Computed values

At the GGA-PBEsol level, SrPdCd2 [Cmcm] shows a magnetic moment of 0.00 μ_B/atom. According to r²SCAN+rVV10, SbAs7 [R3] has a magnetic moment of 0.00 μ_B/atom. At the r²SCAN level, LiNbPd6 [P4/mmm] shows a magnetic moment of 0.00 μ_B/atom. At the r²SCAN+rVV10 level, RbK4Cl5 [C2/m] shows a magnetic moment of 0.00 μ_B/atom. According to r²SCAN+rVV10, MgV2O5 [Cmcm] has a magnetic moment of 0.00 μ_B/atom. At the r²SCAN+rVV10 level, Th3P4-type Zr3N4 shows a magnetic moment of 0.00 μ_B/atom. At the r²SCAN level, CuMnFeO4 [Imma] shows a magnetic moment of 0.00 μ_B/atom. At the r²SCAN+rVV10 level, Ba3N4 [C2] (remark: the magnetic order is undecided) shows a magnetic moment of 0.00 μ_B/atom. According to r²SCAN+rVV10, Cs2Cd5Te6 [P-4m2] has a magnetic moment of 0.00 μ_B/atom. According to r²SCAN, Na2BaCu2As2 [Pm] has a magnetic moment of 0.00 μ_B/atom. At the r²SCAN level, NaHf4P5 [I4/m] shows a magnetic moment of 0.00 μ_B/atom. According to r²SCAN+rVV10, BaSe3 [P-42_1m] has a magnetic moment of 0.00 μ_B/atom. According to r²SCAN+rVV10, MgBi [P-3m1] has a magnetic moment of 0.00 μ_B/atom. At the r²SCAN level, Ca5CdSn3 [P6_3/mcm] shows a magnetic moment of 0.00 μ_B/atom. According to HSE, LiClO4 [Pnma] has a magnetic moment of 0.00 μ_B/atom. According to r²SCAN, B2 HoMg (remark: 4f moments left out) has a magnetic moment of 0.00 μ_B/atom. At the r²SCAN+U level, Ca2MoO4 [C2/m] shows a magnetic moment of 0.00 μ_B/atom. At the r²SCAN level, SrCO3 [P4_12_12] shows a magnetic moment of 0.00 μ_B/atom. According to r²SCAN+rVV10, Cs2PtTe2 [Immm] has a magnetic moment of 0.00 μ_B/atom. According to r²SCAN, Ti2Pd2In [P4/mbm] has a magnetic moment of 0.00 μ_B/atom. In experiments on SmFeO3 (Pnma), the saturation moment per atom is 0.0082 μB (orthoferrite, in a saturating field, weak ferromagnetic moment of canted antiferromagnet). At the r²SCAN+U level, orthoferrite SmFeO3 [Pnma] (remark: 4f moments left out) shows a magnetic moment of 0.00 μ_B/atom. At the r²SCAN+rVV10 level, Na2HfI6 [I4/m] shows a magnetic moment of 0.00 μ_B/atom. According to r²SCAN, Zn4PtO5 [P4_2/mmc] has a magnetic moment of 0.00 μ_B/atom. At the r²SCAN level, MgAu2Al2 [P-3m1] shows a magnetic moment of 0.00 μ_B/atom. According to r²SCAN, RbAu [P4_2/nmc] has a magnetic moment of 0.00 μ_B/atom. At the r²SCAN+U level, Rb2CuNiF6 [C2] shows a magnetic moment of 0.00 μ_B/atom. At the r²SCAN+rVV10 level, BaGeSiF [P4/nmm] shows a magnetic moment of 0.00 μ_B/atom. According to r²SCAN, Mn6OsIr6 [I4mm] has a magnetic moment of 0.00 μ_B/atom. At the r²SCAN level, NaZnScF6 [P4_2nm] shows a magnetic moment of 0.00 μ_B/atom. At the r²SCAN+rVV10 level, NaNbO3 [Pmc21] shows a magnetic moment of 0.00 μ_B/atom. According to r²SCAN, CaMn2P2 [P-3m1] has a magnetic moment of 0.00 μ_B/atom. According to GGA-PBE, Cs2ZrTe3 [Cmcm] has a magnetic moment of 0.00 μ_B/atom.